1. W2CrMoO12 in Amm2: PBE+U (remark: doubtful: it includes the strain energy of another functional's geometry) excess enthalpy over a mechanical mixture of Pmm2 WMoO6 and Pmm2 WCrO6 9.261 meV/atom